First-principles data

With DFT (r2SCAN), we obtain for SrAu2F8 (I422) a phonon entropy S_ph(50 K) of 47 J/(mol K), a phonon entropy S_ph(100 K) of 119 J/(mol K), a phonon entropy S_ph(200 K) of 235 J/(mol K), a phonon entropy S_ph(298 K) of 322 J/(mol K), a phonon entropy S_ph(600 K) of 496 J/(mol K) and a phonon entropy S_ph(1000 K) of 632 J/(mol K).